First-principles data

* BClBrI (P2_1/m), external pressure of 1 GPa: RS-DDH computed lowest direct band-gap energy E_dir 5.747 eV
* K2CsAsO4 (I-42m): AM05 computed lowest direct band-gap energy E_dir 3.739 eV
* GaBiO2S (P4mm): DD-PBE0 computed lowest direct band-gap energy E_dir 3.272 eV
* ZnBe2SSe2 (Cmc2_1): HSE12 computed lowest direct band-gap energy E_dir 4.764 eV
* carbon disulphide (CS2) (P4_2/mnm), external pressure of 1.5 GPa: TASK computed lowest direct band-gap energy E_dir 3.273 eV
* AgAt (F-43m), (110) surface, 9.4 Å film: DFT-PBEsol computed lowest direct band-gap energy E_dir 1.205 eV
* AlB2N3 (Cm), external pressure of 2.5 GPa: RS-DDH computed lowest direct band-gap energy E_dir 4.991 eV
* KSiO2H (Cmcm), lattice fixed to that of KCO2H: DSH computed lowest direct band-gap energy E_dir 5.140 eV